Computed values

Calculations on Zr(C2O4)(OH)2 (space group C2/c) with r2SCAN yield an averaged Zr self-IFC of 395 N/m, an averaged H self-IFC of 261 N/m, an averaged C self-IFC of 903 N/m and an averaged O self-IFC of 434 N/m.
Calculations on CrAu5 (space group Cmmm) (cell parameters taken from WAu5) with BLYP yield a DOS near E_F (about ±0.2 eV) of 0.383 states/eV per atom, an electron spin polarization in an energy window around E_F of -0.20 % and a largest atomic spin magnetic moment of 3.598 μB.
With HSE06, we obtain for Rh3Cu6InSn2 (space group C2/m) an E_form of -0.27 eV/atom.
With r2SCAN, we obtain for ScCu2Ga (space group P6_3/mmc) a principal component of the electric field gradient at the scandium site of -1.20 ×10²¹ V/m², an EFG asymmetry (Sc) of 0.00, a magnitude of e²qQ/h at the Sc site of 6.40 MHz, a highest-frequency Sc NQR line of 1.37 MHz, a principal component of the electric field gradient at the copper site of -0.85 ×10²¹ V/m² and an EFG asymmetry (Cu) of 0.00.